Calculated properties

Task: estimate the hybrid DFT (HSE06) result for monoclinic LiAl₂Br₈ [C2/m].
Answer: highest Br on-site moment magnitude within atom-centered spheres 0.17 μB

Task: estimate the r2SCAN+U result for cubic rubidium hexafluoromanganate(IV).
Answer: elastic constant C11 32.8 GPa, elastic constant C12 15.2 GPa and elastic constant C44 9.9 GPa

Q: What does PET-MAD-S 1.6 (machine-learned potential) give for orthorhombic SrCaMg₄In₂Sn₂ [Amm2]?
A: The shear modulus (VRH average) is 24.05 GPa, the E_Hill is 59.78 GPa, the Poisson's ratio ν_H in the Hill approximation is 0.243, the polycrystalline longitudinal sound velocity is 4.107 km/s, the isotropic aggregate V_S is 2.393 km/s and the elastic Debye temperature θ_D is 262.3 K.

Task: estimate the r2SCAN+U result for monoclinic Ag₃FeV₂O₈ [C2/c].
Answer: average atomic basin volume of silver from Bader analysis 18.3 Å^3, average atomic basin volume of iron from Bader analysis 7.5 Å^3, average atomic basin volume of vanadium from Bader analysis 7.2 Å^3 and average atomic basin volume of oxygen from Bader analysis 12.9 Å^3

Q: What does r2SCAN+rVV10 give for Y5BiSb4 [Immm]?
A: The plasma frequency is 2.20 eV, the square root of the mean-square Fermi velocity is 6.99 ×10⁵ m/s, the ρ_0λ product is 72.3 ×10⁻¹⁶ Ω m², the lowest free-carrier plasma energy is 2.18 eV, the ħω_p (max) is 2.22 eV and the ρλ along the most favorable axis is 71.9 ×10⁻¹⁶ Ω m².

Task: estimate the DFT (r2SCAN) result for rhombohedral Fe₃Co₂NiSi₂ [R3m].
Answer: shear modulus μ 105 GPa and modulus of elasticity in tension 269 GPa

Task: estimate the LAK result for Ti3MoAl2 [P4/mmm] (at 4 GPa).
Answer: average DOS within approximately ±0.2 eV of the Fermi level 0.600 states/eV per atom

Task: estimate the DFT (r2SCAN) result for skutterudite ThPt₄Ge₁₂.
Answer: heat of formation -0.39 eV/atom